Computed values

| crystal | space group | case | functional | mean atomic volume [Å³ per atom] |
|---|---|---|---|---|
| SrAuGa | P213 | - | DFT-r2SCAN | 26.1 |
| Hf3Ti2Cu3 | Immm | - | DFT-r2SCAN | 16.9 |
| Hf2Sb3Te | P21/m | - | r²SCAN+rVV10 | 24.3 |
| Na1 O8 Sb2 Sc3 | No. 164 | - | r²SCAN+rVV10 | 16.6 |
| Ag1 La2 Mg1 | No. 225 | - | PBEsol+SOC | 28.1 |
| Hf2ScN | P63/mmc | +2.4% uniaxial strain along [11-20] | DFT-HSE06 | 18.0 |
| MgLa2SnO6 | R-3 | - | DFT (LDA) | 12.4 |
| Ba1 Ga1 Ge1 Zn2 | No. 107 | - | DFT-HSE06 | 22.0 |
| ordered ZnS0.75Se0.25 | No. 139 | - | r²SCAN+SOC | 16.9 |
| Mn3 Sn2 | No. 62 | - | DFT-r2SCAN | 18.5 |
| ZrPt2Si2 | Fmmm | - | DFT-r2SCAN | 16.1 |
| PtGe3O8 | C2/m | - | DFT-r2SCAN | 9.7 |
| Cu1 Ni1 Ru1 | No. 107 | - | TM | 11.9 |
| Bi3PS3 | P21/m | - | r²SCAN+rVV10 | 26.5 |
| Co1 Fe1 Nd2 O6 | No. 123 | at 5 gigapascals | DFT-PBEsol | 10.3 |
| Bi1 Fe1 Ni2 | No. 38 | - | r²SCAN+rVV10 | 16.6 |
| Li2CuCl3 | Imm2 | - | DFT-r2SCAN | 19.9 |
| Cs1 Mg1 P1 | No. 129 | - | DFT-r2SCAN | 29.2 |
| Fe1 Ga2 Ti2 | No. 127 | +3% isotropic strain within the (001) plane | DFT-PBEsol | 15.0 |
| Cs3 P1 S2 Se1 | No. 8 | Cm ordering, 33% unlike pairs | PET-MAD-S 1.6 (machine-learned potential) | 35.7 |
| Ga1 Ge3 Lu3 O14 Si1 | No. 12 | - | DFT-r2SCAN | 10.2 |
| Al5 Sr2 Zn3 | No. 115 | - | DFT-r2SCAN | 21.0 |
| Ga1 Sn1 Ti4 | No. 187 | -3% isotropic strain within the (11-20) plane | PET-OMAD-S (machine-learned potential) | 16.1 |
| Ga1 Hg1 Se2 | No. 140 | - | PET-MAD-S 1.6 (machine-learned potential) | 24.7 |
| Au4Cu4Sn | I4/m | - | DFT-PBEsol | 15.4 |
| Ag1 Al2 Li1 Se8 Sn2 | No. 44 | - | DFT-HSE06 | 23.5 |
| Tl4SeI2 | Pbam | - | r²SCAN+rVV10 | 37.9 |
| Al3 Ru4 W1 | No. 139 | uniaxially strained by -2.25% along [100] | r²SCAN+D3(BJ) | 13.4 |
| Au1 Ca1 Hg3 | No. 107 | - | PET-OMat-S (machine-learned potential) | 26.0 |
| neon | No. 194 | at 1.5 gigapascals | r²SCAN+D3(BJ) | 14.4 |
| CaAuLi | Imm2 | at 1.5 GPa | BEEF-vdW | 22.3 |
| Cs2 O2 Zn1 | No. 14 | - | DFT-r2SCAN | 23.8 |